First-principles data

| crystal | space group | functional | result |
|---|---|---|---|
| CaNiCu intermetallic | Cm, no. 8 | r2SCAN meta-GGA | avg. Bader vol. (Ca) 14.2 Å3; avg. Bader vol. (Ni) 18.4 Å3; avg. Bader vol. (Cu) 18.4 Å3 |
| 2H-niobium diselenide | - | PBEsol+DMFT at 600 K with a fixed double counting | spectral weight on magnetic ions normalised to the total at the poorer edge of the DMFT energy gap, assigned 0 if there is no gap or a broad band sets it 0.00 % |